Calculated properties

r2SCAN meta-GGA run on LaTiTeO6 (space group P312) finished: magnetic moment = 0.0 μB/atom